DFT results

the magnesium mercury cadmium sulfide MgHgCd₂S₄ (space group I4̄2m) was studied in r2SCAN+rVV10, where its bulk modulus K equals 62 GPa.

Within DFT (r2SCAN), Pt₃AuZn₆ intermetallic (space group P2₁/m) is found to have an average atomic basin volume of platinum from Bader analysis of 19.2 Å³, an average atomic basin volume of gold from Bader analysis of 19.2 Å³ and an average atomic basin volume of zinc from Bader analysis of 11.3 Å³.

Within r2SCAN+U, the magnesium iron oxide Mg₂Fe₃O₈ (space group C2/m) is found to have a magnetic moment of 0.15 μB per atom.

Within r2SCAN+rVV10, ZnS₂O₆·6H₂O (space group P1̄) is found to have a mean net atomic charge of Zn from Bader analysis of 1.47 e, a mean net atomic charge of H from Bader analysis of 0.64 e, a mean net atomic charge of S from Bader analysis of 3.31 e and a mean net atomic charge of O from Bader analysis of -1.31 e.

Within r2SCAN+rVV10, C₁₅H₉F₃O₂ (space group P2₁) is found to have a carbon 2p occupation number per atom of 2.7, a carbon 2p band centre (filled states only, valence band top at zero) of -4.57 eV, a hydrogen 1s occupation number per atom of 0.7, a hydrogen 1s band centre (filled states only, valence band top at zero) of -5.35 eV, an oxygen 2p occupation number per atom of 4.6 and an oxygen 2p band centre (filled states only, valence band top at zero) of -2.99 eV.

the magnesium cadmium zinc oxide Mg₂Cd₃ZnO₆ (space group C2/m) was studied in DFT (r2SCAN), where its formation enthalpy equals -1.83 eV per atom.

ZnV₂O₆(001) [C2/m] on top of ThSe₂(100) [Pnma] was studied in r2SCAN+rVV10 with HSE06 band edges, where its ΔEv (film relative to the substrate) equals -2.41 eV and its ΔEc (film relative to the substrate) equals 0.119 eV.

Within r2SCAN+rVV10, PtSeO₃ (space group C2/m) is found to have an a-axis hole effective mass of 0.56 m_0, a mh* (∥ b) of 2.6 m_0 and a hole effective mass perpendicular to the ab plane of 23 m_0.

The (20-1) surface of Cu2CdSnSeS3 (space group Cm) (ending in CdSnS2 over Cu2SeS, from the bulk band edges) was studied in DFT (r2SCAN), where its valence band maximum below the vacuum level equals 5.20 eV.

the (010) BaFe₂(P₂O₇)F₂ surface (space group Pmmn) (outermost layer a half-occupied layer of Fe, subsurface O) was studied in r2SCAN+U, where its perpendicular relaxation of the outermost iron atoms away from the slab's central plane equals -0.74 Å.

Within DFT (r2SCAN), YMgNi₄Sn₂ intermetallic (space group R3̄m) is found to have a width of the hyperbolic region of 0.00 eV and an average interband ε₂ between 800 and 2500 nm of 23.

glassy Si-Al-O-N (cation ratio Si:Al = 66:34, N/(N+O) = 0.32) was studied in DFT (r2SCAN) (remark: a learned potential made the glass), where its energy of formation (E_form) equals -2.296 eV per atom.

Within r2SCAN with HSE06 band edges, F on O's site in Ba(ClO3)2·H2O (space group C2/c) (site 4e at 0 0.8 0.25, in equilibrium with the phases into which the crystal would decompose) (remark: further charges may be stable) is found to have a ΔHf (EF = E_VBM + Eg/2) of 2.90 eV.

Within r2SCAN with spin-orbit coupling, BiZn(OH)Te₂·3H₂O (space group Cm) is found to have an energy gap from the r2SCAN meta-GGA with spin-orbit interaction of 0.58 eV.

Within PBEsol on HSE06 bands+SOC, ZnAlPS (space group R3m) (biaxial ε∥ = -1%, (101̄0) plane) is found to have a 300 K electron mobility averaged over x, y and z of 215.7 cm²/Vs, an average electron mobility in the strained plane at 300 K of 193.9 cm²/Vs, an electron mobility perpendicular to the strained plane at 300 K of 259.3 cm²/Vs, a μp at 300 K (isotropic average) of 100.3 cm²/Vs, a 300 K average hole mobility in the plane of the applied strain of 118.2 cm²/Vs and an out-of-plane hole mobility at 300 K (normal to the strain plane) of 64.43 cm²/Vs.

Within DFT (r2SCAN), NiAlON (space group P4/nmm) is found to have a nitrogen 2p occupation number per atom of 4.4 and an occupied N 2p band center relative to the Fermi level of -6.11 eV.

MnP-type IrSi (space group Pnma) (wavelength: 633, thickness: 10) was studied in DFT (r2SCAN), where its CIE 1976 colour parameter b* equals -6, its C* value in CIELAB colour space equals 6, its integrated solar absorptance A_sol of an optically flat surface equals 58 %, its visible light transmittance of a film 10 nm thick equals 39 %, its width of the hyperbolic energy window equals 0.58 eV and its ΔR between polarizations at 633 nm equals 15 points.

Cu3Cr8GeS16 (space group R3m) was studied in DFT (r2SCAN), where its bulk modulus K equals 95 GPa.

Within r2SCAN shifted to the HSE06 gap+SOC, the cesium strontium plutonium oxide Cs₂SrPuO₆ (space group Fm3̄m) is found to have a long-wavelength index of refraction of 2.04, an electronic dielectric constant of 4.15, a refractive index at 589 nm of 2.24, a direct-transition absorption onset at α = 1 × 10⁴ cm⁻¹ of 2.11 eV, a calculated absorption edge offset above Eg of 0.02 eV and a direct-transition absorption onset at α = 10 × 10⁴ cm⁻¹ of 3.90 eV.

Within r2SCAN+rVV10, C4H4O4 (space group Pc) is found to have an energy above the ground-state hull of 174 meV per atom, an atomisation energy per atom of 5.00 eV per atom and a crystal density of 1.80 g/cm3.

glassy As–Sb–Se (15 at.% As, 19 at.% Sb and 66 at.% Se) was studied in r2SCAN+rVV10 (remark: a learned potential made the glass), where its volumetric mass density equals 4.84 g/cm3.

the cesium cerium neptunium oxide Cs₂CeNp₃O₁₂ (space group R3̄m) was studied in DFT (r2SCAN), where its absolute value of the spin moment μS at the Np site (SOC included) equals 0.92 Bohr magnetons and its total ms (with SOC) equals 0.95 μB per formula unit.

P42/mnm MgF2(101) on Cmc21 Mg2PN3(100) was studied in r2SCAN+rVV10, where its work of separation per unit area equals 1.80 J m-2, its closest atomic contact across the interface equals 1.93 Å and its interfacial dipole equals 1.51 eV.

The point defect Hf_Si in glassy SiNO (atomic ratio Si:N:O = 36.4:18.2:45.5) (mean across sites) was studied in hybrid DFT (HSE06) (remark: this method failed its lab check in oxides; a learned potential made the glass; HSE06 spreads holes too much in silica; the carrier often lies away from the defect), where its charge-state transition level (+/0) referenced to the VBM equals 0.19 eV and its charge-state transition level (+/0) under the CBM equals 5.26 eV.

Zr4Cu3As8 (space group P-4m2) was studied in DFT (r2SCAN), where its real part of the dielectric function at 633 nm equals 0.92 and its imaginary part of the dielectric constant at a wavelength of 633 nm equals 22.

Within PET-MAD-S 1.6 (machine-learned potential), the beryllium copper gallium sulfide Be₂CuGaS₄ (space group I4̄2m) is found to have a wavenumber of the lowest-lying optical phonon at the Brillouin zone centre (negative if imaginary) of 118.2 1/cm.

Within DFT (LDA), Fe5Ni2 (space group C2/m) (remark: doubtful: it includes the strain energy of another functional's geometry) is found to have a formation enthalpy of 0.06 eV per atom.

Within hybrid DFT (HSE06), the point defect Hᵢ in calcium magnesium selenide CaMgSe₂ (space group R3̄m) is found to have a charge-state transition level (+/-) referenced to the VBM of 1.70 eV and a charge-state transition level (+/-) under the CBM of 1.67 eV.

Pr₂MgNi₂ intermetallic (space group P4/mbm) was studied in DFT (r2SCAN), where its real part of the dielectric function at 633 nm equals -5.1 and its imaginary part of the dielectric constant at a wavelength of 633 nm equals 23.

The (001) facet of magnesium yttrium germanide MgYGe (space group I4/mmm) (slab thickness = 22.7 Å) was studied in AM05, where its work function equals 2.45 eV.

Zr₂Co intermetallic (space group C2/m) was studied in DFT (r2SCAN), where its Im ε_inter at ħω = 3 eV equals 19 and its Im ε_inter at ħω = 5 eV equals 9.2.

Within r2SCAN+U, the manganese vanadium oxide MnV₄O₁₂ (space group P1) is found to have a bandgap pressure coefficient αP of 14.3 meV/GPa, a calculated hydrostatic deformation potential of the gap (dE_g/dlnV) of -1.26 eV, a relative change in magnetic moment per unit volumetric strain, (dM/M)/(dV/V) of 0.26 and a B of 87.7 GPa.